Q: What does PBEsol give for Al6 P5 Sb1 in P3m1?
A: The unit cell volume is 260.9 Å³ and the number of formula units Z is 1.

Q: What does LDA give for Ga1 In3 in Cmmm?
A: The unit cell volume is 184.9 Å³ and the number of formula units Z is 2.

Q: What does r²SCAN+rVV10 give for O6 Ru1 Y2 in P21/c?
A: The unit cell volume is 225.2 Å³ and the number of formula units Z is 2.

Q: What does r²SCAN give for Al5 Nb1 Ni4 in P4/mmm?
A: The unit cell volume is 126.9 Å³ and the number of atoms in the cell is 10.

Q: What does r²SCAN give for Lu1 Tl3 Zr4 in I4/mcm?
A: The unit cell volume is 756.2 Å³ and the number of formula units Z is 4.

Task: estimate the PBEsol result for Ba2 Ce1 O6 Zr1 in P4/mmm.
Answer: unit cell volume 159.7 Å³, number of atoms in the cell 10 and volume per atom 15.97 Å³

Q: What does HSE06+D3 give for ordered Cs4Ta0.5Nb0.5AsS3 in P1?
A: The unit cell volume is 625.9 Å³ and the number of atoms in the cell is 18.

Q: What does PBEsol+D3(BJ) give for Ag2 Hg1 S4 Sn1 in I-42m?
A: The unit cell volume is 372.2 Å³ and the number of formula units Z is 2.

Task: estimate the HSE06 result for Al4 Cu1 Ni1 Rh6 in I4/mmm.
Answer: unit cell volume (24 atoms) 311.9 Å³ and volume per atom 13.00 Å³

Task: estimate the PBEsol result for ordered Na0.25Li0.75Cl in Pm-3m.
Answer: unit cell volume 143.7 Å³ and number of atoms in the cell 8

Q: What does r²SCAN give for Gd1 Li1 S4 Si1 in I222?
A: The unit cell volume (14 atoms) is 289.9 Å³ and the volume per atom is 20.71 Å³.

Q: What does MACE-MPA-0 (machine-learned potential) give for Al2 S1 Se2 in Cc?
A: The unit cell volume (Z = 4) is 495.5 Å³.

Q: What does SevenNet-0 (machine-learned potential) give for Cu1 La2 S6 Zr1 in Fm-3m?
A: The unit cell volume is 881.7 Å³, the number of formula units Z is 4 and the volume per atom is 22.04 Å³.

Task: estimate the r²SCAN result for La3 N6 Re2 in I4/mmm.
Answer: unit cell volume 310.9 Å³ and number of formula units Z 2

Task: estimate the r²SCAN result for BiAlRhO6 in P-31c.
Answer: unit cell volume 198.0 Å³ and number of atoms in the cell 18

Task: estimate the HSE06 result for Al3 Ca3 O14 Sb1 Si2 in P321.
Answer: unit cell volume (Z = 1) 274.6 Å³ and volume per atom 11.94 Å³

Task: estimate the PET-OMAD-S (machine-learned potential) result for Ag2HfS2Se in C2/m.
Answer: unit cell volume 527.9 Å³ and number of atoms in the cell 24

Task: estimate the PET-OMat-S (machine-learned potential) result for Ge1 Pt2 Si1 in Pmc21.
Answer: unit cell volume 128.7 Å³, number of formula units Z 2 and volume per atom 16.08 Å³

Q: What does RPBE give for Cs2W3O9(TeO3) in P63 (remark: it relaxed far from the starting structure)?
A: The unit cell volume (36 atoms) is 660.6 Å³ and the volume per atom is 18.35 Å³.

Task: estimate the r²SCAN result for HfO2 in Pnma.
Answer: unit cell volume 133.6 Å³ and number of atoms in the cell 12

Q: What does r²SCAN+rVV10 give for Na5 Se8 Ta1 W1 in C2?
A: The unit cell volume (60 atoms) is 1657 Å³.

Task: estimate the AM05 result for Hf1 Si1 in Fm-3m.
Answer: unit cell volume 147.9 Å³ and number of atoms in the cell 8

Q: What does EAM (force field) give for Al2 Cu1 Ta1 in I4/mmm (remark: doubtful: it relaxed to a cell whose proportions differ from the given one's by over 8%)?
A: The unit cell volume (Z = 2) is 123.5 Å³.

Q: What does PBEsol give for Ca3 Se8 Sr1 in P2?
A: The unit cell volume is 307.0 Å³, the number of formula units Z is 1 and the volume per atom is 25.58 Å³.